Calculated properties

| formula | symmetry | method | density of states N(E) averaged over approximately E$_{F}$ ± 0.4 eV [states/eV per atom] |
|---|---|---|---|
| Sr$_{2}$Au | Pnnm, no. 58 | hybrid DFT (HSE06) | 0.552 |